DFT results

monoclinic K3NaW2O8 (space group C2/c) was studied in r²SCAN, where its cell volume V equals 955.9 Å³ and its number of atoms in the cell equals 56.

Within r²SCAN, monoclinic Ir2Pt2GeSi3 (space group Pm) is found to have a cell volume V of 120.1 Å³, a number of formula units Z of 1 and a volume per atom of 15.01 Å³.

monoclinic InSbS2Se (space group P21/m) was studied in HSE06+D3, where its cell volume V equals 270.6 Å³, its number of formula units Z equals 2 and its volume per atom equals 27.06 Å³.

orthorhombic In4NAs3 (space group Pmm2) was studied in r2SCAN+D3(BJ)-ATM+SOC, where its cell volume V equals 194.8 Å³ and its number of formula units Z equals 1.

orthorhombic HfPb3O8 (space group Immm) was studied in HSE06, where its cell volume V equals 323.1 Å³ and its number of atoms in the cell equals 24.

Within HSE06, cubic Cu3Sn2Ge3P6 (space group I-43m) is found to have a cell volume V of 1057 Å³, a number of formula units Z of 4 and a volume per atom of 18.88 Å³.

trigonal Li2AcInSe4 (space group P3121) was studied in r²SCAN, where its cell volume V (24 atoms) equals 644.2 Å³ and its volume per atom equals 26.84 Å³.

monoclinic ZnBeTe2 (space group Cm) was studied in r2SCAN+rVV10, where its cell volume V equals 403.2 Å³, its number of atoms in the cell equals 16 and its volume per atom equals 25.20 Å³.

orthorhombic Pt5Cu6Zn (space group Immm) was studied in PET-OMat-S (machine-learned potential), where its cell volume V equals 328.0 Å³ and its number of atoms in the cell equals 24.

tetragonal Sr2Li2CoO2S2 (space group I4/mmm) was studied in MACE-MPA-0 (machine-learned potential) (remark: doubtful: it relaxed to a cell whose proportions differ from the given one's by over 8%), where its cell volume V (18 atoms) equals 290.6 Å³ and its volume per atom equals 16.14 Å³.

Within LDA, stannite Cu2CdSiTe4 (space group I-42m) is found to have a cell volume V (16 atoms) of 432.0 Å³.

trigonal ZnGeS2 (space group P-3m1) was studied in r2SCAN+rVV10, where its cell volume V equals 165.8 Å³, its number of formula units Z equals 2 and its volume per atom equals 20.72 Å³.